DFT results

At the RPBE level, the InMgTm(112̄1) surface in P6̄2m shows an adsorption energy of H by RPBE of -0.80 eV.